Calculated properties

[DFT-r2SCAN] VTiC₂ (space group P4/mmm): magnetic moment = 0.00 μB/formula unit
[DFT-r2SCAN] Au₁₅Ag₄₀Mo (space group P1): magnetic moment = 0.00 μB per formula unit
[DFT-HSE06] Nb₄MgNa₂O₈ (space group P2/m): total spin moment per formula unit = 0.00 μB
[DFT-r2SCAN] Ba₂MgB₂O₆ (space group R3̄m): total magnetization = 0.00 μB per formula unit
[PBE+U] Sr2Cr2O5 (space group Pbam): total magnetization = 0.00 μB per formula unit
[DFT-PBEsol] TiCoNi2Ge2 (space group P4mm) (remark: doubtful: two programs disagree under PBEsol; another spin order may be lower): magnetic moment per formula unit = 1.81 μB
[DFT-r2SCAN] Ru₂HfBa₃O₉ (space group P6₃/mmc): total spin moment = 0.00 μB/formula unit
[r²SCAN+U] V₃Ba₂Rb₂F₁₂ (space group R3̄m) (remark: the magnetic order is undecided): total spin moment = 0.00 μB per formula unit